Simulation summary

HSE06 gives the (100) surface of AsMg₂P₃Si₂ (space group C2, no. 5) (half a plane of P termination above MgSi, from the bulk band edges) a surface ionization energy of 6.1 eV.
r2SCAN gives the (100) surface of rocksalt LaN a surface ionization energy of 3.0 eV.